## A15 V3Ge [Pm-3n]
r²SCAN results
conventional cell volume: 106.2 Å³
number of formula units Z: 2

## tetragonal ScPdIn₂ intermetallic [No. 123]
r2SCAN+SOC results
conventional cell volume (Z = 1): 79.61 Å³

## trigonal Ni₂Ga₃ intermetallic [No. 164]
r²SCAN results
conventional cell volume (Z = 1): 67.88 Å³

## orthorhombic BrIPb [No. 62]
PBE results
conventional cell volume (Z = 4): 556.6 Å³

## monoclinic SrTiNiAs₂ (strontium titanium nickel arsenide) [No. 5]
PBEsol results
conventional cell volume (30 atoms): 589.4 Å³

## cubic TaNbW₂ intermetallic [No. 225]
HSE06 results
conventional cell volume: 266.3 Å³
number of formula units Z: 4
volume per atom: 16.64 Å³

## Au2InGaTe4 [I-42m]
SCAN results
conventional cell volume (16 atoms): 489.8 Å³

## trigonal TiWC (titanium tungsten carbide) [No. 156]
PBE results
conventional cell volume (3 atoms): 37.89 Å³
volume per atom: 12.63 Å³

## lorándite AsS₂Tl
vdW-DF3-opt2 results
conventional cell volume (Z = 8): 824.6 Å³

## rhombohedral I₂Lu₂N₃Ta [No. 160]
r2SCAN+rVV10 results
conventional cell volume (hexagonal axes): 469.7 Å³
number of atoms in the cell: 24
volume per atom: 19.57 Å³

## cubic K₃BiTe₃ (potassium bismuth telluride) [No. 198]
HSE06+D3 results
conventional cell volume: 999.6 Å³
number of formula units Z: 4
volume per atom: 35.70 Å³

## CeIr5 [P6/mmm]
r²SCAN results
conventional cell volume (Z = 1): 104.0 Å³

## Ir3Rh3Al2 [Pmmm]
r²SCAN results
conventional cell volume: 110.9 Å³
number of atoms in the cell: 8

## orthorhombic ZrNb₆Zn intermetallic [No. 47]
r²SCAN results
conventional cell volume (Z = 1): 145.1 Å³

## cubic MnCoNiSi (manganese cobalt nickel silicide) [No. 216]
r²SCAN results
conventional cell volume (Z = 4): 182.6 Å³
volume per atom: 11.41 Å³

## rhombohedral ordered Cd₀.₅Zn₀.₅Se [No. 160]
PBEsol results
conventional cell volume (hexagonal axes): 302.8 Å³
number of atoms in the cell: 12
volume per atom: 25.24 Å³

## rhombohedral TbBiNi₂O₆ (terbium bismuth nickel oxide) [No. 146]
r2SCAN+U results
conventional cell volume (hexagonal axes, Z = 3): 359.7 Å³
volume per atom: 11.99 Å³

## trigonal ordered PbSi₀.₂₅Ge₀.₇₅ [No. 156]
SevenNet-0 (machine-learned potential) results
conventional cell volume: 270.8 Å³
number of atoms in the cell: 8

## cubic BaLu₂Se₄ (barium lutetium selenide) [No. 227]
r²SCAN results
conventional cell volume: 1826 Å³
number of formula units Z: 8

## rhombohedral MgNiCo₃O₈ (magnesium nickel cobalt oxide) [No. 166]
r2SCAN+U results
conventional cell volume (hexagonal axes): 409.5 Å³
number of atoms in the cell: 39
volume per atom: 10.50 Å³

## La2HgO4 [Pnma]
r²SCAN results
conventional cell volume: 514.6 Å³
number of formula units Z: 4
volume per atom: 18.38 Å³

## cubic MoH₂ (molybdenum hydride) [No. 225]
PBE results
conventional cell volume: 85.83 Å³
number of atoms in the cell: 12

## orthorhombic HfMn₂Ga₄ intermetallic [No. 71]
PBEsol results
conventional cell volume: 209.9 Å³
number of formula units Z: 2

## quaternary Heusler CoFeGeMn
PET-OMat-S (machine-learned potential) results
conventional cell volume (16 atoms): 184.5 Å³

## monoclinic CaO₅PbSi [No. 15]
r²SCAN results
conventional cell volume: 416.3 Å³
number of formula units Z: 4

## tetragonal UHfN₂ (uranium hafnium nitride) [No. 141]
r²SCAN results
conventional cell volume: 210.2 Å³
number of formula units Z: 4

## rock-salt HfN [No. 225]
r²SCAN results
conventional cell volume: 92.56 Å³
number of atoms in the cell: 8

## orthorhombic O₇TiY₂ [No. 19]
r2SCAN+rVV10 results
conventional cell volume (40 atoms): 472.0 Å³

## BaSr2Cu2Cd2P4 [P-3]
HSE06 results
conventional cell volume: 761.0 Å³
number of atoms in the cell: 33

## tetragonal RuRhGa₂ intermetallic [No. 123]
r2SCAN+rVV10 results
conventional cell volume (Z = 1): 53.49 Å³

## wurtzite AlN
PBEsol+D3 results
conventional cell volume: 41.66 Å³
number of atoms in the cell: 4
volume per atom: 10.41 Å³

## monoclinic RuPt intermetallic [No. 12]
PBEsol results
conventional cell volume (8 atoms): 113.4 Å³
volume per atom: 14.18 Å³